Calculated properties

compound, symmetry, system, theory, remark, result
Sn3Se4, "R-3m, rhombohedral", -, r²SCAN+rVV10, -, "plasma energy 2.47 eV; √⟨v_F²⟩ 4.21 ×10⁵ m/s; ρλ 37.4 ×10⁻¹⁶ Ω m²; ħω_p,min 1.71 eV; maximum Drude plasma frequency 2.77 eV; best-axis ρλ 30.3 ×10⁻¹⁶ Ω m²"
Zr3AsN, Cmcm, "(001) surface, ending in half a plane of ZrAs over Zr", r²SCAN, -, scalar surface stress ½ Tr f (positive if tensile) 1.9 N/m
Y3Pt7Cu2, "R-3m, rhombohedral", -, r²SCAN, -, wavelength of the dip in reflectivity 620 nm; reflectivity at the bottom of the spectral dip 59 %
Rb2SnClBr5, I4mm, -, rSCAN, -, conduction-band effective mass 0.43 m0
BiCuO3, "P2_1/c, monoclinic", calculated at 600 K, r²SCAN, -, 50% thermal conductivity accumulation frequency at 100 nm grain size 46 1/cm; 90% thermal conductivity accumulation frequency at 100 nm grain size 236 1/cm
Y5InN6, "P2/m, monoclinic", -, evGW0@r²SCAN, -, calculated bandgap energy 1.23 eV
Ba9Ca3La4Fe8O30, "P1, triclinic", -, r²SCAN+U, the magnetic order is undecided, largest site-resolved magnetic moment 3.85 μB; volume magnetization μ_0M 0.28 T; min(E_non-FM) − E_FM -64 meV per magnetic atom
ZnHfN2, "P3m1, trigonal", -, r²SCAN, -, n_o 2.812; refractive index for polarisation parallel to the c-axis 2.565
Bi2SeS2, "Immm, orthorhombic", -, HSE06+SOC, -, undoped electrical conductivity over relaxation time along the a axis at 300 K 0.00035 ×10¹⁸ per Ω m s; undoped electrical conductivity over relaxation time along the a axis at 600 K 0.072 ×10¹⁸ per Ω m s; undoped electrical conductivity over relaxation time along the a axis at 900 K 0.66 ×10¹⁸ per Ω m s; intrinsic electrical conductivity in the b direction divided by the relaxation time at 300 K 0.0017 ×10¹⁸ per Ω m s; intrinsic electrical conductivity in the b direction divided by the relaxation time at 600 K 0.23 ×10¹⁸ per Ω m s; intrinsic electrical conductivity in the b direction divided by the relaxation time at 900 K 1.6 ×10¹⁸ per Ω m s
HfCu6Al6, "Immm, orthorhombic", -, r²SCAN, -, E_form -0.34 eV atom⁻¹
AgCuCdSnSe4, I-4, "Mg on Cu's site, in the growth that favours it most", r²SCAN+rVV10 with HSE06 band edges, -, "defect formation energy ΔH_D,q (q = +1, E_F = E_V) -0.16 eV; defect formation energy ΔH_D,q (q = 0, E_F = E_V) 0.45 eV"
Ba2Cu2HfS5, "C2/m, monoclinic", -, r²SCAN, -, C46 6.6 GPa